Calculated properties

## CoCuAl6Te2 [P4mm]
r²SCAN+rVV10 results
net magnetic moment: 0.00 μB/formula unit

## Mg3Al4C4S [R-3m]
DFT-r2SCAN results
total spin moment per formula unit: 0.00 μB

## FeSeS [Pmn21]
r²SCAN+rVV10 results
total spin moment: 0.00 μB per formula unit

## ReO3 [P-31c]
DFT-PBE results
total spin moment: 0.00 μB/formula unit

## HfZrPdCu [Amm2]
DFT-r2SCAN results
total spin moment: 0.00 μB per formula unit

## BaCd2Zn2Se5 [P-4m2]
r²SCAN+rVV10 results
total spin moment per formula unit: 0.00 μB

## Fr2CuCl5 [P4/mmm]
AM05 results
remark: another spin order may be lower
net magnetic moment per formula unit: 0.54 μB

## Li3MgNi4O8 [R-3m]
DFT-r2SCAN results
net magnetic moment: 4.99 μB/formula unit

## NaAuF4 [P4/mcc]
DFT-r2SCAN results
total magnetic moment: 0.00 μB/formula unit

## Sr3CrFeO6 [R-3c]
PBE+U results
remark: another spin order may be lower
net moment: 2.00 μB/formula unit

## KLa2MnO5 [Immm]
DFT-HSE06 results
remark: another spin order may be lower
total spin moment: 4.00 μB per formula unit

## Bi16Ni7TiO48 [C2/m]
r²SCAN+U results
remark: the magnetic order is undecided
total spin moment: 2.01 μB/formula unit

## Sr2CuAuO4 [P4/mmm]
DFT-PBEsol results
magnetic moment: 0.16 μB per formula unit

## AgMn2GeTe4 [I-42m]
r²SCAN+rVV10 results
magnetic moment: 9.02 μB/formula unit

## V16Si16As15Te [P4mm]
DFT-r2SCAN results
total magnetic moment: 0.00 μB/formula unit

## TbAg2Si2 [I4/mmm]
LDA+U results
remark: other calculations of this phase find no net moment
net magnetic moment: 6.06 μB/formula unit